Calculated properties

Crystal; Symmetry; Functional; Result
SnSi11; Pmm2; GGA-PBEsol; "unit cell volume 252.7 Å³; number of formula units Z 1; volume per atom 21.06 Å³"
Na6PoO6; R-3; r²SCAN; "unit cell volume (hexagonal axes) 531.2 Å³; number of atoms in the cell 39"
NaFe(PO4)(OH); P-1; r2SCAN+U; "unit cell volume 186.5 Å³; number of atoms in the cell 18"
CaCrZn6Al3; P6_3/mmc; GGA-PBE; "unit cell volume 385.0 Å³; number of formula units Z 2"
EuCo4C4; P4_2/nmc; PBE+U; unit cell volume (18 atoms) 169.9 Å³
C17H17NO4Zn; C2; r2SCAN+rVV10; "unit cell volume (Z = 4) 1534 Å³; volume per atom 9.590 Å³"
In2AlGaAs2Sb2; Pm; DFT-LDA; "unit cell volume 221.6 Å³; number of formula units Z 1"
Ti5NbCo6; Immm; BEEF-vdW; unit cell volume (Z = 2) 317.6 Å³
LaTiAs2; R-3m; MACE-MPA-0 (machine-learned potential); "unit cell volume (hexagonal axes) 271.2 Å³; number of atoms in the cell 12"
Co3Te2O10; C2/m; r2SCAN+U+rVV10; unit cell volume (30 atoms) 297.0 Å³
InGaN2; Pmn21; PET-MAD-S 1.6 (machine-learned potential); "unit cell volume 106.7 Å³; number of atoms in the cell 8"
HfTe3; P2_1/m; vdW-DF-cx; "unit cell volume 224.2 Å³; number of atoms in the cell 8"
ErMgInS4; Imma; r²SCAN; "unit cell volume 646.2 Å³; number of formula units Z 4"
RbAu2PS4; I222; r2SCAN+rVV10; "unit cell volume 402.7 Å³; number of formula units Z 2"
PbTiO3; Amm2; GGA-PBE; "unit cell volume 130.6 Å³; number of formula units Z 2"
VWIrRh5; Amm2; MS-B86bl; "unit cell volume 220.1 Å³; number of atoms in the cell 16"